Simulation summary

## ZrCuSiP in P4/nmm
r2SCAN results
rms displacement along one axis at 298 K (Zr): 0.057 Å
rms displacement along one axis at 298 K (Cu): 0.083 Å
rms displacement along one axis at 298 K (Si): 0.067 Å
rms displacement along one axis at 298 K (P): 0.067 Å

## WS2 in P-6m2, Pr on W's site, site 1a at 0 0 0
r2SCAN+rVV10 with HSE06 band edges results
remark: further charges may be stable; 4f levels left out
transition level above valence band (0/-1): 0.28 eV
transition level below conduction band (0/-1): 1.40 eV

## RaNb₇O₉ in P4/mmm
r2SCAN results
computed band gap: 0.00 eV

## Sr₂Pd₂Bi in Immm
r2SCAN+rVV10 results
volume: 25.7 Å³/atom

## GaAl6PAs6 in R3m, neutral As vacancy (site 2 of 6), 42-atom cell
MS1 results
remark: doubtful
net spin moment of the cell: 1 μB

## AgPdTe in P4/nmm
r2SCAN results
computed band gap with spin-orbit coupling: 0.00 eV

## WFeB in Pnma
r2SCAN results
mean Bader basin volume (W): 13.0 Å³
mean Bader basin volume (Fe): 9.5 Å³
mean Bader basin volume (B): 8.9 Å³

## Ni₂Pt in Pm
r2SCAN results
mean Bader charge (Ni): 0.26 e
mean Bader charge (Pt): -0.51 e

## corundum (Al₂O₃), carbon–carbon defect pair (C_O–C_Al)
r2SCAN results
remark: a level of C_Al–C_O may be missing
binding energy (positive if they attract) (C_Al(+1) + C_O(+2) → C_Al–C_O(+3)): 3.99 eV
binding energy (positive if they attract) (C_Al(+1) + C_O(-1) → C_Al–C_O(0)): 4.40 eV
binding energy (positive if they attract) (C_Al(0) + C_O(-1) → C_Al–C_O(-1)): 5.38 eV
binding energy (positive if they attract) (C_Al(-1) + C_O(-2) → C_Al–C_O(-3)): 4.72 eV

## RbCo₂Se₂ in I4/mmm
LDA results
volume: 18.9 Å³/atom

## MgCN₂ in R3̄m, (101̄0)-oriented surface, 7.5 Å thick
r2SCAN results
surface electron affinity: 3.56 eV

## Hf₂FeP in P2₁/m
r2SCAN results
remark: metallic, and in good metals electrons carry most of the heat
bulk over shear modulus: 1.70
longitudinal sound speed: 4.98 km/s
transverse sound speed: 2.86 km/s
mean sound speed: 3.17 km/s
Debye temperature: 371 K
minimum lattice thermal conductivity: 0.92 W/(m K)

## double perovskite Ba₂ScSbO₆, hydrogen in an interstitial position, in the growth limit that most favours this defect
r2SCAN with HSE06 band edges results
remark: further charges may be stable
formation energy with Fermi level in mid gap: 1.45 eV

## Cr₂Co₂Rh₂Ga₇ in R3̄m
r2SCAN results
computed band gap: 0.00 eV

## BiCoO₃ in Pnma
r2SCAN+U shifted to the HSE06 gap results
refractive index at long wavelengths: 2.79
electronic permittivity: 7.78
refractive index at 589 nm: 3.45
birefringence at long wavelengths: 0.269
birefringence at 589 nm: 0.819
onset of direct absorption at 1 per μm: 2.05 eV

## RbNaSrBr4 in P21/m
r2SCAN+rVV10 results
hole mass (along b): 0.69 m_e
hole mass (at 12° from c): 12 m_e
hole mass (at 12° from the normal to the bc plane): 21 m_e

## BaLa₂Ta₂N₆ in I4/mmm, T/K = 600
r2SCAN results
lattice thermal conductivity (a): 3.6 W/(m K)
lattice thermal conductivity (b): 3.6 W/(m K)
lattice thermal conductivity (c): 1.3 W/(m K)

## Nb₂VW in Fm3̄m
LDA results
density of states within about 0.2 eV of the Fermi level: 1.201 states/eV per atom
mean Fermi velocity: 5.217 10⁵ m/s

## Cs₆UO₆ in R3̄
r2SCAN+rVV10 results
electrons per atom (filled shells, Cs 5p): 5.9
band centre from the valence band top (filled shells, Cs 5p): -8.08 eV
electrons per atom (filled shells, U 6d): 1.8
band centre from the valence band top (filled shells, U 6d): -2.19 eV
electrons per atom (filled shells, U 5f): 2.4
band centre from the valence band top (filled shells, U 5f): -1.22 eV

## Ta₄Nb₃ in P6/mmm, -1.2% (0001) biaxial strain
AM05 results
volume: 17.9 Å³/atom

## C₁₂H₁₇Cl₂N₂O₃Re in P1
r2SCAN+rVV10 results
energy above hull: 182 meV/atom
cohesive energy: 4.69 eV/atom
density: 2.15 g/cm³
formation energy with spin-orbit coupling: -0.335 eV/atom

## C6H9NO4 in P212121
r2SCAN+rVV10 shifted to the HSE06 gap results
onset of direct absorption at 1 per μm: 6.20 eV
computed onset above band gap: 0.11 eV
onset of direct absorption at 10 per μm: 6.65 eV
direct absorption at 589 nm: 0.00 per μm
efficiency of an ideal solar cell 0.5 μm thick by direct absorption: 0.0 %

## Mg₄Ga₃ in P6₃/m
r2SCAN results
field gradient Vzz (Ga): -2.82 ×10²¹ V/m²
field gradient's asymmetry (Ga): 0.75
quadrupole coupling size (Ga): 11.7 MHz
highest NQR line (Ga): 6.36 MHz

## ScTa₂S₆ in C2/m
r2SCAN+rVV10 results
formation energy: -1.41 eV/atom